DFT results

Q: What does DFT (r2SCAN) give for the (10-11) surface plane of CaCu5-type YNi<sub>5</sub> (top layer half a plane of Ni, then Ni and YNi<sub>2</sub>)?
A: The μ<sub>loc</sub> (topmost Ni atoms) is 0.74 μ_B.

Q: What does r²SCAN+rVV10 give for the (001) surface of V5Te8 in C2/m (ending in half a plane of V over Te)?
A: The μ<sub>loc</sub> (topmost V atoms) is 1.16 μ_B.

Q: What does DFT (r2SCAN) give for the (111) surface plane of orthorhombic FeCoB in Fmmm, orthorhombic (top layer Co, then B)?
A: The μ<sub>loc</sub> (topmost Co atoms) is 1.66 μ_B and the μ<sub>loc</sub> (topmost Fe atoms) is 2.72 μ_B.

Q: What does DFT (r2SCAN) give for the (110) surface of BaLa4Cu4FeO13 in P4/m (ending in half a plane of BaFeO over O)?
A: The μ<sub>loc</sub> (topmost Fe atoms) is 2.22 μ_B.

Task: estimate the r²SCAN+U+rVV10 result for the (001) surface plane of orthorhombic Rb<sub>2</sub>CoCl<sub>4</sub> in Pnma, orthorhombic (top layer Rb, then 2 Cl, pattern: 2 of 2 that end so).
Answer: μ<sub>loc</sub> (topmost Co atoms) 2.56 μ_B

Q: What does r²SCAN+U+rVV10 give for the (11-1) surface plane of monoclinic FeI<sub>2</sub> in C2/m, monoclinic (top layer I, then Fe)?
A: The μ<sub>loc</sub> (topmost Fe atoms) is 3.60 μ_B.

Task: estimate the DFT (r2SCAN) result for the (10-10) surface of TiBi in P63/mmc (ending in Bi over 2 Ti).
Answer: μ<sub>loc</sub> (topmost Ti atoms) 0.49 μ_B

Q: What does r²SCAN+U give for the (001) surface of AgNiF3 in Cmcm (ending in half a plane of AgF over F)?
A: The μ<sub>loc</sub> (topmost Ni atoms) is 1.71 μ_B.